First-principles data

[r²SCAN] MgFe4Sn6 [I-42m]: bulk modulus K = 72 GPa
[r²SCAN] Sr-Mg-Zn compound Sr₂Mg₆Zn [#12]: bulk modulus K = 30 GPa
[PET-OMAD-S (machine-learned potential)] Ca-Au-Al compound CaAuAl [#129]: bulk modulus K = 63 GPa
[r²SCAN+rVV10] LiTcO₄·3H₂O [#186]: bulk modulus K = 29 GPa